With r²SCAN+rVV10, we obtain for MgHgSn2As4 [I-4] a S_vib(50 K) of 56.0 J/(mol K), a S_vib(100 K) of 127.2 J/(mol K), a S_vib(200 K) of 236.0 J/(mol K), a S_vib(298 K) of 308.8 J/(mol K), a S_vib(600 K) of 444.0 J/(mol K) and a S_vib(1000 K) of 544.8 J/(mol K).
Experimentally, MgTiO3 (R-3) has a standard entropy of 74.6 J/(mol K) (geikelite, 298.15 K). Calculations on geikielite (MgTiO3) [R-3] with r2SCAN yield a S_vib(50 K) of 1.5 J/(mol K), a S_vib(100 K) of 10.5 J/(mol K), a S_vib(200 K) of 42.0 J/(mol K), a S_vib(298 K) of 74.0 J/(mol K), a S_vib(600 K) of 147.0 J/(mol K) and a S_vib(1000 K) of 207.0 J/(mol K).